{"formula": "NiSO₃·5H₂O", "sg": "No. 1", "xc": "r2SCAN+rVV10", "unit cell volume (Z = 1) [Å³]": 161.6, "volume per atom [Å³]": 8.080}
{"formula": "Sr₃Zr₂O₇", "sg": "No. 139", "xc": "PET-OMat-S (machine-learned potential)", "unit cell volume (24 atoms) [Å³]": 366.1}
{"formula": "Ga3SbN4", "sg": "P-43m", "xc": "PBEsol", "unit cell volume (Z = 1) [Å³]": 104.3, "volume per atom [Å³]": 13.04}
{"formula": "InGaNSb", "sg": "R3m", "xc": "PBE", "unit cell volume (hexagonal axes) [Å³]": 269.2, "number of atoms in the cell": 12, "volume per atom [Å³]": 22.43}
{"formula": "ordered Rb₀.₆Li₀.₄I", "sg": "No. 71", "xc": "r2SCAN+D3(BJ)-ATM", "unit cell volume [Å³]": 755.3, "number of atoms in the cell": 20, "volume per atom [Å³]": 37.77}
{"formula": "Ga₂STe₂", "sg": "No. 109", "xc": "PBEsol", "unit cell volume (Z = 4) [Å³]": 671.8}
{"formula": "CaAuPdGe₂", "sg": "No. 119", "xc": "HSE06", "unit cell volume [Å³]": 196.8, "number of formula units Z": 2}
{"formula": "Sc₄TaS₂", "sg": "No. 63", "xc": "HSE06", "unit cell volume (28 atoms) [Å³]": 567.8}
{"formula": "La₂Ni₄Ge₃P", "sg": "No. 99", "xc": "PBE", "unit cell volume [Å³]": 169.8, "number of formula units Z": 1}
{"formula": "ScInPbCl₆", "sg": "No. 149", "xc": "MACE-MPA-0 (machine-learned potential)", "unit cell volume [Å³]": 304.7, "number of formula units Z": 1}
{"formula": "NaCl-type caesium fluoride", "xc": "PET-MAD-S 1.6 (machine-learned potential)", "unit cell volume [Å³]": 217.9, "number of atoms in the cell": 8}
{"formula": "α-silver antimony disulfide", "sg": "No. 15", "xc": "r2SCAN+rVV10", "unit cell volume [Å³]": 743.0, "number of atoms in the cell": 32, "volume per atom [Å³]": 23.22}
{"formula": "Co₃Fe₂Ni", "sg": "No. 25", "xc": "PET-OMat-S (machine-learned potential)", "unit cell volume [Å³]": 66.72, "number of atoms in the cell": 6}
{"formula": "SrCaZnS₃", "sg": "No. 63", "xc": "r2SCAN", "unit cell volume [Å³]": 560.1, "number of atoms in the cell": 24}
{"formula": "HfPd₃Si₅", "sg": "No. 44", "xc": "PBEsol", "unit cell volume [Å³]": 300.9, "number of atoms in the cell": 18}
{"formula": "ordered Ge₀.₃₁₂₅Si₀.₆₈₇₅", "sg": "No. 6", "xc": "r2SCAN", "unit cell volume [Å³]": 333.6, "number of atoms in the cell": 16}